Calculated properties

BaPbSe₂ (space group Pmm2) | r2SCAN shifted to the HSE06 gap+SOC | a-axis refractive index at 589 nm 3.71 | index of refraction along b at a wavelength of 589 nm 4.24 | index of refraction along c at a wavelength of 589 nm 3.50